First-principles data

Hf4SeS3 (P-6m2) by r²SCAN → unit cell volume 141.4 Å³, number of atoms in the cell 8
In1 Nb1 Ti2 (#123) by r²SCAN → unit cell volume (Z = 1) 73.32 Å³
InTaS4 (P21/c) by r²SCAN+rVV10 → unit cell volume 515.5 Å³, number of formula units Z 4
Se2 Sn1 Te2 Zn2 (#3) by DFT-LDA → unit cell volume 187.4 Å³, number of atoms in the cell 7
ordered TaZr0.5Ti0.5O4 (#25) by GGA-PBEsol → unit cell volume 124.2 Å³, number of atoms in the cell 12
Cd2 Se1 Te2 Zn1 (#44) by GGA-PBEsol → unit cell volume 359.1 Å³, number of formula units Z 2
PbFCl-type LaSF by GGA-PBEsol → unit cell volume 110.4 Å³, number of formula units Z 2
Ni2 Sn1 Tb6 (#71) by r²SCAN → unit cell volume (36 atoms) 920.5 Å³
Ni1 Rh1 (#141) by MACE-MPA-0 (machine-learned potential) → unit cell volume 101.9 Å³, number of formula units Z 4
Br1 Cl5 Na2 Th1 (#8) by rVV10 → unit cell volume (18 atoms) 523.8 Å³
Pt1 Te4 Ti1 (#164) by BEEF-vdW → unit cell volume (Z = 1) 170.0 Å³, volume per atom 28.34 Å³
3R-MoSe2 (R3m) by r²SCAN+D3(BJ) → unit cell volume (hexagonal axes, Z = 3) 184.1 Å³
BiSeI (P321) by rev-vdW-DF2 → unit cell volume 2847 Å³, number of atoms in the cell 78
ordered Na0.5Li0.5S (#194) by PET-OMAD-S (machine-learned potential) → unit cell volume (8 atoms) 152.2 Å³
Nb1 Sb1 (#63) by r²SCAN+rVV10 → unit cell volume (Z = 4) 174.4 Å³, volume per atom 21.80 Å³
Cd1 Mn1 O5 Sr2 (#71) by GGA-PBEsol (remark: not the ground state) → unit cell volume (Z = 2) 239.2 Å³
La2Al2Se3S (Pm) by GGA-PBEsol → unit cell volume 182.0 Å³, number of formula units Z 1
Cu1 Fe1 Mn1 Se3 (#21) by r²SCAN → unit cell volume (24 atoms) 543.4 Å³
Ge1 Ti1 (#194) by MACE-MPA-0 (machine-learned potential) → unit cell volume (4 atoms) 86.71 Å³
Cl3 V1 (#162) by r²SCAN+D3(BJ) → unit cell volume 180.6 Å³, number of atoms in the cell 8
In1 N1 Sc2 Ti1 (#123) by r²SCAN → unit cell volume 83.60 Å³, number of atoms in the cell 5
K2 La1 O7 V2 (#11) by PBE+U → unit cell volume (24 atoms) 324.7 Å³
La2 Mn1 O4 (#139) by GGA-PBEsol → unit cell volume 185.1 Å³, number of atoms in the cell 14, volume per atom 13.22 Å³
Ga1 Rh1 Zn2 (#194) by PET-OMat-S (machine-learned potential) → unit cell volume (Z = 2) 125.4 Å³, volume per atom 15.67 Å³
In1 P1 Sr1 (#129) by r²SCAN → unit cell volume (6 atoms) 174.7 Å³
Hf2 Pt1 V3 (#166) by r²SCAN → unit cell volume (hexagonal axes) 292.7 Å³, number of atoms in the cell 18
ordered Ca0.25Sr0.75S (#123) by r²SCAN → unit cell volume (8 atoms) 212.3 Å³
Al3 As1 In4 N6 (#160) by r²SCAN → unit cell volume (hexagonal axes, 42 atoms) 625.6 Å³
Al1 Cu1 F4 (#215) by DFT-LDA → unit cell volume (Z = 1) 76.44 Å³
Pt3 Sn1 Y3 (#63) by GGA-PBEsol → unit cell volume (Z = 4) 609.1 Å³, volume per atom 21.75 Å³
laitakarite (Bi4Se2S) by r²SCAN+rVV10 → unit cell volume (hexagonal axes, 21 atoms) 628.3 Å³
Ge2 La1 (#191) by r²SCAN → unit cell volume (3 atoms) 72.46 Å³